We ran r²SCAN on HfCuGe in I4/mmm and found that its nearest neighbours (Cu–Ge) is 2.54 Å and its nearest neighbours (Hf–Ge) is 2.72 Å.

When stillwellite-type BaBAsO$_{5}$ is calculated with r²SCAN, the nearest neighbours (B–O) is 1.45 Å, the nearest neighbours (As–O) is 1.65 Å and the nearest neighbours (Ba–O) is 2.65 Å.

We ran r²SCAN on Nb$_{2}$O$_{3}$F$_{3}$ in #166 and found that its nearest neighbours (Nb–O) is 1.88 Å and its nearest neighbours (Nb–F) is 2.10 Å.

When SrLa$_{2}$Cu$_{2}$O$_{6}$ in #139 is calculated with r2SCAN+U, the nearest neighbours (Cu–O) is 1.93 Å, the nearest neighbours (La–O) is 2.32 Å and the nearest neighbours (Sr–O) is 2.60 Å.